According to r2SCAN meta-GGA, Sr6AgIn3 in P2_1/m has a 4d-projected electron count per Ag site in the occupied bands of 9.9, an occupied Ag 4d band centre relative to EF of -4.86 eV, a 5s-projected electron count per In site in the occupied bands of 1.6, an occupied In 5s band centre relative to EF of -5.13 eV, a 5p-projected electron count per In site in the occupied bands of 3.1 and an occupied In 5p band centre relative to EF of -1.17 eV.

At the r2SCAN+rVV10 level, the NbRuSb(110)/CdF2(110) interface shows a work of separation of 1.42 J m⁻², a shortest interatomic distance across the interface of 1.91 angstrom and an interface dipole barrier of 0.307 eV.

According to r2SCAN+rVV10, K2TlTeS in P21/m has an unscreened Drude plasma energy of 2.78 eV, a minimum unscreened plasma energy over polarizations of 0.12 eV, a lowest bulk plasmon energy of 1.84 eV, an interband transition threshold of 1.93 eV, a transparency bandwidth above the plasmon resonance of 0.09 eV and a solar energy absorption of an opaque layer of 69 %.

According to r2SCAN shifted to the HSE06 gap, CaSO3 (calcium sulfite) in Ama2 has a RI (long-wavelength limit) of 1.71, an ε∞ of 2.93, an index of refraction at 589 nm of 1.73, a birefringence in the long-wavelength limit of 0.128, a 589 nm birefringence of 0.136 and a Vd of 51.

At the r2SCAN meta-GGA level, Lu5Zr3Ni16As12 in P-62m shows a 5d-projected electron count per Lu site in the occupied bands of 2.4, a 4f-projected electron count per Lu site in the occupied bands of 14, an occupied Lu 4f band centre relative to EF of -5.37 eV, a 4d-projected electron count per Zr site in the occupied bands of 3.3, an occupied Zr 4d band centre relative to EF of -3.16 eV and a 3d-projected electron count per Ni site in the occupied bands of 8.9.

At the r2SCAN meta-GGA level, YNi2Ga4 in I4/mmm (remark: doubtful) shows a phonon resistivity ρph perpendicular to c at room temperature of 40.12 μΩ cm.

According to r2SCAN meta-GGA, BaTi5O11 in P21/c has a bulk modulus K of 140 GPa.

At the r2SCAN meta-GGA level, NaSr3NbO6 in R-3c (at a temperature of 600 K) shows a 50% thermal conductivity accumulation frequency at 100 nm grain size of 65 cm-1 and a 90% thermal conductivity accumulation frequency at 100 nm grain size of 224 cm-1.